According to TASK, NbCoSn in F-43m has a computed difference between the minimum direct gap and the fundamental gap with the TASK functional of 0.42 eV. According to TASK, orthorhombic Si3P3H in Pnma has a computed difference between the minimum direct gap and the fundamental gap with the TASK functional of 0.08 eV. According to TASK, rhombohedral ScAsO3 in R3m has a computed difference between the minimum direct gap and the fundamental gap with the TASK functional of 0.15 eV. At the TASK level, monoclinic Au2SiS3 in P2_1/c shows a computed difference between the minimum direct gap and the fundamental gap with the TASK functional of 0.35 eV. According to TASK, laffittite (HgAgAsS3) has a computed difference between the minimum direct gap and the fundamental gap with the TASK functional of 0.07 eV.